Calculated properties

Formula & Space group & Case & Theory & Formation energy with the Fermi level at midgap [eV] \\
\hline
BaZn$_{3}$Sn$_{4}$O$_{12}$ & Im$\bar{3}$, No. 204 & Al substituting for Sn, at the defect's most favorable μ limit & r2SCAN with HSE06 band edges & 1.78 \\